First-principles data

L12 ScPt₃, (Pt_Sc + Sc_Pt) defect complex, charge: 0
functional: r2SCAN
ΔE for site exchange of a nearby atom pair: 3.16 eV

TiNiAs (Pnma), (Ni_Ti + Ti_Ni) defect complex, charge: 0
functional: r2SCAN
ΔE for site exchange of a nearby atom pair: 1.81 eV

MoO(PO4) (P4/n), O and P on each other's sites, charge: 0
functional: r²SCAN+U+rVV10
remark: ends as another defect, in which an exchanged atom lies far from the site that it was given
ΔE for site exchange of a nearby atom pair: 11.37 eV

Mn₃Al₁₀ (P6₃/mmc), (Al_Mn + Mn_Al) defect complex, charge: 0
functional: r2SCAN
ΔE for site exchange of a nearby atom pair: 1.06 eV